First-principles data

Q: What does PET-OMAD-S (machine-learned potential) give for AlGaLaY (F4̄3m)?
A: The volume of the conventional unit cell is 384.3 Å³ and the number of formula units Z is 4.

Task: estimate the BEEF-vdW result for Na5PO4Te (P4/nmm).
Answer: volume of the conventional unit cell 429.8 Å³ and number of atoms in the cell 22

Q: What does DFT-PBEsol give for cubic sodium thioantimonate?
A: The volume of the conventional unit cell (16 atoms) is 358.1 Å³.

Q: What does DFT (r2SCAN) give for Ga₂P₄SiZn (I4̄2m)?
A: The volume of the conventional unit cell is 313.1 Å³ and the number of formula units Z is 2.